First-principles data

| formula | symmetry | method | formation energy per atom [eV/atom] |
|---|---|---|---|
| tetragonal Cu4CaSi2 | I4/mcm | DFT-r2SCAN | -0.3 |